{"formula": "Xe(100)/YPtSb(100) heterojunction", "xc": "r2SCAN+rVV10 with HSE06 band edges", "valence offset (film less substrate) [eV]": -4.81, "conduction offset (film less substrate) [eV]": 1.52}
{"formula": "YScO₃(100)/Y₂MoO₆(010) heterojunction", "xc": "r2SCAN+rVV10 with HSE06 band edges", "valence offset (film less substrate) [eV]": 0.12, "conduction offset (film less substrate) [eV]": 3.09}
{"formula": "P4/nmm LaOBr(001) on I4/mmm Ca2ZnN2(001)", "xc": "r2SCAN+rVV10 with HSE06 band edges", "valence offset (film less substrate) [eV]": -4.04, "conduction offset (film less substrate) [eV]": -0.61}
{"formula": "LiI(110)/BaAgSb(11-20) heterojunction, lattice match 3", "xc": "r2SCAN+rVV10 with HSE06 band edges", "valence offset (film less substrate) [eV]": -3.06, "conduction offset (film less substrate) [eV]": 1.55}
{"formula": "MgTe(10-10)/SrMg₂Bi₂(10-11) heterojunction", "xc": "r2SCAN+rVV10 with HSE06 band edges", "valence offset (film less substrate) [eV]": -1.69, "conduction offset (film less substrate) [eV]": 0.856}
{"formula": "SnS(100)/Ca₄As₂O(101) heterojunction", "xc": "r2SCAN+rVV10 with HSE06 band edges", "valence offset (film less substrate) [eV]": -0.219, "conduction offset (film less substrate) [eV]": -0.850}
{"formula": "C2/m AlNbO4(001) on Cmcm KCuO2(110)", "xc": "r2SCAN+rVV10 with HSE06 band edges", "valence offset (film less substrate) [eV]": -0.828, "conduction offset (film less substrate) [eV]": 1.34}
{"formula": "NaCl(100)/NaTmS₂(10-14) heterojunction", "xc": "r2SCAN+rVV10 with HSE06 band edges", "remark": "4f levels left out", "valence offset (film less substrate) [eV]": -2.60, "conduction offset (film less substrate) [eV]": 0.91}
{"formula": "RuSe₂(100)/BaZrO₃(100) heterojunction", "xc": "r2SCAN+rVV10 with HSE06 band edges", "valence offset (film less substrate) [eV]": 0.27, "conduction offset (film less substrate) [eV]": -3.18}
{"formula": "TeO₂(110)/CeO₂(111) heterojunction", "xc": "r2SCAN+rVV10 with HSE06 band edges", "valence offset (film less substrate) [eV]": 0.762, "conduction offset (film less substrate) [eV]": 1.41}
{"formula": "Pnma Na2S5(110) on P63/mmc MoSe2(0001)", "xc": "r2SCAN+rVV10 with HSE06 band edges", "valence offset (film less substrate) [eV]": 0.00887, "conduction offset (film less substrate) [eV]": 1.39}
{"formula": "P4/nmm PrSF(001) on Fd-3m Si(100), fit 3", "xc": "r2SCAN+rVV10 with HSE06 band edges", "remark": "4f levels left out", "valence offset (film less substrate) [eV]": -1.67, "conduction offset (film less substrate) [eV]": -0.712}